First-principles data

DFT (LDA) run on Rb3Ag3Sb2 (R-3m, no. 166) finished: electron effective mass m* = 0.25 m0
r²SCAN shifted to the HSE06 gap+SOC run on BiGa2S4 (P4/nnc) finished: theoretical absorption edge offset above E_g = 0.12 eV, direct optical absorption onset E_onset at 10 μm⁻¹ = 2.63 eV, optical absorption coefficient for vertical transitions at a wavelength of 589 nm = 0.00 per μm, ideal solar cell efficiency for a 0.5 μm thick absorber with direct absorption only = 10.5 %
DFT (r2SCAN) run on CoSbS2 (R-3m, no. 166) finished: spectral width of the hyperbolic regime = 0.59 eV, average interband ε₂ between 800 and 2500 nm = 12
r²SCAN+SOC run on Cu2HgSnTe2S2 (C2, no. 5) (remark: The undoped crystal's own electrons and holes change the coefficient by 10 μV/K or more up to 10¹⁹ per cm³ at 300 K, up to 10²⁰ at 600 K and up to 10²⁰ at 900 K, and the second set's often at heavier doping and lower temperature too. Those values, of which some even have their sign reversed, hang on the gap, and on giving electrons and holes the same relaxation time. r2SCAN usually makes a gap too narrow. HSE06 gives these bands a gap of 0.51 eV) finished: intrinsic thermopower along the third most conductive direction at 300 K = -122 uV/K, intrinsic thermopower along the third most conductive direction at 600 K = -134 uV/K, intrinsic thermopower along the third most conductive direction at 900 K = -63 uV/K
DFT (r2SCAN) run on MnCo3 (I4/mmm, no. 139) finished: R(450 nm) = 53 %, R(550 nm) = 58 %, R(633 nm) = 60 %, R(650 nm) = 60 %
r²SCAN+rVV10 run on Fm-3m BaF2(110) on Im-3m Fe(110) (remark: this method missed its lab check) finished: out-of-plane high-frequency dielectric constant of the film = 2.30
r²SCAN+SOC run on Mg2Si2AsP3 (C2) finished: 900 K thermoelectric power (TEP) without doping = -434 uV/K
r²SCAN+rVV10 run on Pm-3m LaPd3(100) on P4/nmm LaOBr(001) finished: shortest nearest-neighbour distance across the interface = 2.73 Å, interfacial dipole = 0.682 eV
DFT (r2SCAN) run on LaGa2AlS6 (C2/c, no. 15) finished: Al 3p electron count per atom (filled states) = 1.6, S 3p electron count per atom (filled states) = 4.7, occupied S 3p band centre relative to the VBM = -2.20 eV
r²SCAN shifted to the HSE06 gap run on Sc3BSe6 (Cmc2_1, no. 36) finished: refractive index extrapolated to infinite wavelength = 2.88, ε_∞ = 8.31, RI at 589 nm = 3.33, birefringence Δn at long wavelengths = 0.086, birefringence value (Δn) at λ = 589 nm = 0.254, direct optical absorption onset E_onset at 1 μm⁻¹ = 2.12 eV
DFT (r2SCAN) run on CaCu3Ir4O12 (Im-3, no. 204) finished: magnetic moment on the copper atom = -0.42 Bohr magnetons, magnetic moment on the iridium atom = 0.31 Bohr magnetons, magnetic moment on the oxygen atom = 0.04 Bohr magnetons
r²SCAN+rVV10 run on P6_3/mmc TiSe (10-10)/Fd-3m MgCu2 (100) finished: interfacial work of separation = 1.55 J/m2, shortest nearest-neighbour distance across the interface = 2.41 Å, contact potential difference Φ(TiSe) − Φ(MgCu2) = -0.322 eV